At the SevenNet-l3i5 (machine-learned potential) level, ordered Sc₀.₅Al₀.₅N (P3m1) (+0.8% isotropic strain within the (0001) plane) shows a lowest optical phonon at the zone centre (negative if imaginary) of 195.8 cm⁻¹.
At the LDA level, TaTi₃Si₄ (Pmmm) shows a volume of 14.2 Å³ per atom.